Simulation summary

* Ba1 Ni1 Sb2 [Fmm2]: r2SCAN+rVV10 electronic density of states at the Fermi level N(EF) 0.57 per eV per atom
* SrCuSb [I41md]: r2SCAN+rVV10 electronic density of states at the Fermi level N(EF) 0.17 per eV per atom
* Co1 Rh1 Se4 [P21/c]: r2SCAN electronic density of states at the Fermi level N(EF) 0.24 per eV per atom
* Au1 La2 Ni4 P3 [P-4m2]: r2SCAN electronic density of states at the Fermi level N(EF) 0.52 per eV per atom
* Au4 Sb1 Si1 [P-1]: r2SCAN electronic density of states at the Fermi level N(EF) 0.27 per eV per atom
* ThCu4Si3 [P4/mmm]: r2SCAN electronic density of states at the Fermi level N(EF) 0.25 per eV per atom
* Au4 Ba1 Sr8 [C2/m]: r2SCAN electronic density of states at the Fermi level N(EF) 0.67 per eV per atom
* MgNiRhAl [F-43m]: r2SCAN electronic density of states at the Fermi level N(EF) 0.44 per eV per atom